| Compound | Space group | Case | Method | Remark | Result |
|---|---|---|---|---|---|
| Br₆CaLiY | P3̄1c, trigonal | substitutional Na impurity at the Ca site, at the allowed chemical potentials that minimize its formation energy | r²SCAN+rVV10 with HSE06 band edges | further charges may be stable | formation energy E_f of the defect with charge +1 for a Fermi level at the top of the valence band 2.15 eV; formation energy E_f of the defect with charge 0 for a Fermi level at the top of the valence band 1.51 eV; formation energy E_f of the defect with charge -1 for a Fermi level at the top of the valence band 2.60 eV |
| MgCd3O4 | P-43m | Cl on O's site, in the growth that favours it most | r²SCAN with HSE06 band edges | further charges may be stable | formation energy E_f of the defect with charge +1 for a Fermi level at the top of the valence band -1.57 eV |
| Be₂N₃P | Cmc2₁, orthorhombic | substitutional O impurity at the N site, Wyckoff site 8b, x = 0.16, y = 0.17, z = 0.38, growth conditions minimizing the defect formation energy | r²SCAN with HSE06 band edges | further charges may be stable | formation energy E_f of the defect with charge +1 for a Fermi level at the top of the valence band -1.95 eV; formation energy E_f of the defect with charge 0 for a Fermi level at the top of the valence band 3.31 eV; formation energy E_f of the defect with charge -1 for a Fermi level at the top of the valence band 7.90 eV |
| alpha-GeMg₂O₄ | - | substitutional Al impurity at the Mg site, 4c site at fractional coordinates (0.22, 0.25, 0.49), growth optimized for forming this defect | r²SCAN with HSE06 band edges | further charges may be stable | formation energy E_f of the defect with charge +1 for a Fermi level at the top of the valence band -2.81 eV; formation energy E_f of the defect with charge -1 for a Fermi level at the top of the valence band 7.66 eV |
| FLaSe | P6₃/mmc, hexagonal | substitutional Mg impurity at the La site, at the allowed chemical potentials that minimize its formation energy | r²SCAN with HSE06 band edges | further charges may be stable | formation energy E_f of the defect with charge 0 for a Fermi level at the top of the valence band 2.90 eV; formation energy E_f of the defect with charge -1 for a Fermi level at the top of the valence band 3.30 eV |
| Ge₂In₂O₇ | Fd3̄m, cubic | substitutional N impurity at the O site, Wyck. 8a, frac. coords. 0.12 0.12 0.12, most defect-favoring growth limit | r²SCAN with HSE06 band edges | further charges may be stable | formation energy E_f of the defect with charge +1 for a Fermi level at the top of the valence band 3.40 eV; formation energy E_f of the defect with charge 0 for a Fermi level at the top of the valence band 3.33 eV; formation energy E_f of the defect with charge -1 for a Fermi level at the top of the valence band 4.20 eV |
| SSeZn₂ | P4̄m2, tetragonal | substitutional F impurity at the Se site, at the allowed chemical potentials that minimize its formation energy | r²SCAN with HSE06 band edges | - | formation energy E_f of the defect with charge +1 for a Fermi level at the top of the valence band -0.46 eV; formation energy E_f of the defect with charge -1 for a Fermi level at the top of the valence band 3.55 eV |
| CoO₆Sr₂Ta | Fm3̄m, cubic | H interstitial defect, at the allowed chemical potentials that minimize its formation energy | r²SCAN with HSE06 band edges | - | formation energy E_f of the defect with charge +1 for a Fermi level at the top of the valence band -1.15 eV; formation energy E_f of the defect with charge 0 for a Fermi level at the top of the valence band 1.83 eV |
| CaGa₂Se₄ | Fddd, orthorhombic | Ga on the Ca site, Wyck. 8a, frac. coords. 0.12 0.12 0.12, most defect-favoring growth limit | r²SCAN with HSE06 band edges | - | formation energy E_f of the defect with charge +1 for a Fermi level at the top of the valence band 0.74 eV; formation energy E_f of the defect with charge 0 for a Fermi level at the top of the valence band 1.60 eV; formation energy E_f of the defect with charge -1 for a Fermi level at the top of the valence band 2.63 eV |
| Be₂K₂Na₄O₅ | P4₂/mnm, tetragonal | O vacancy, Wyck. 2a, frac. coords. 0 0 0, most defect-favoring growth limit | r²SCAN with HSE06 band edges | further charges may be stable | formation energy E_f of the defect with charge +2 for a Fermi level at the top of the valence band -2.79 eV; formation energy E_f of the defect with charge +1 for a Fermi level at the top of the valence band -0.72 eV; formation energy E_f of the defect with charge 0 for a Fermi level at the top of the valence band 2.42 eV |
| orthorhombic CaZrO3 | Pnma | Zr vacancy, in the growth that favours it most | r²SCAN with HSE06 band edges | - | formation energy E_f of the defect with charge +3 for a Fermi level at the top of the valence band 2.97 eV; formation energy E_f of the defect with charge +1 for a Fermi level at the top of the valence band 5.62 eV; formation energy E_f of the defect with charge 0 for a Fermi level at the top of the valence band 7.06 eV; formation energy E_f of the defect with charge -1 for a Fermi level at the top of the valence band 8.97 eV; formation energy E_f of the defect with charge -2 for a Fermi level at the top of the valence band 10.82 eV |
| w-AlN | - | substitutional O impurity at the N site, at the allowed chemical potentials that minimize its formation energy | r²SCAN with HSE06 band edges | further charges may be stable | formation energy E_f of the defect with charge +1 for a Fermi level at the top of the valence band -2.86 eV; formation energy E_f of the defect with charge -1 for a Fermi level at the top of the valence band 7.71 eV; formation energy E_f of the defect with charge -2 for a Fermi level at the top of the valence band 13.71 eV |